Calculated properties

DFT (PBEsol) predicts that dolomite calcium magnesium carbonate (space group R-3) has a cell volume V (hexagonal axes, 30 atoms) of 318.6 Å³. r2SCAN meta-GGA gives ZnSnF6 (zinc hexafluorostannate) (space group R-3) a cell volume V (hexagonal axes) of 315.1 Å³ and a number of formula units Z of 3. DFT (PBE) gives Pt5Gd (space group F-43m) a conventional cell volume (Z = 4) of 429.1 Å³. MACE-MPA-0 (machine-learned potential) gives FeCaOS (space group Pmmm) a unit cell volume (Z = 1) of 73.26 Å³ and a volume per atom of 18.32 Å³.